r²SCAN gives Y2MgAu3Al4 (P-4m2) an unscreened free-carrier plasma energy ħω_p of 5.13 eV, an unscreened plasma energy (minimum over polarisation directions) of 4.28 eV, a lowest volume plasmon energy Ep of 13.95 eV, a plasmonic FOM (−Re ε/Im ε) at 633 nm of 0.01, an αs (opaque sample) of 40 % and a VLT (10 nm film) of 33 %.
r²SCAN gives tetragonal Fe₃Ir (P4/mmm, tetragonal) an unscreened free-carrier plasma energy ħω_p of 5.46 eV, a lowest volume plasmon energy Ep of 15.28 eV, an αs (opaque sample) of 39 %, a VLT (10 nm film) of 21 %, a hyperbolic spectral bandwidth Δ(ħω) of 0.00 eV and a mean imaginary dielectric constant ε₂ due to interband transitions at wavelengths of 800 to 2500 nm of 35.
r²SCAN predicts that tetragonal Ca₂Rh₂GeSi (P4mm, tetragonal) has an unscreened free-carrier plasma energy ħω_p of 3.73 eV, an unscreened plasma energy (minimum over polarisation directions) of 3.58 eV, a lowest volume plasmon energy Ep of 14.21 eV, an αs (opaque sample) of 50 %, a VLT (10 nm film) of 29 % and a hyperbolic spectral bandwidth Δ(ħω) of 0.00 eV.
r²SCAN gives PdPt3In4 (R3) an unscreened free-carrier plasma energy ħω_p of 4.21 eV, an unscreened plasma energy (minimum over polarisation directions) of 4.05 eV, a lowest volume plasmon energy Ep of 11.64 eV, a plasmonic FOM (−Re ε/Im ε) at 633 nm of 0.24, an αs (opaque sample) of 39 % and a VLT (10 nm film) of 21 %.